triclinic Rb₂B₄O₅(OH)₄·H₂O [P-1] | r2SCAN | energy above the ground-state hull 0.0 meV per atom | cohesive energy of the solid 5.08 eV atom⁻¹ | calculated density 2.65 g/cm3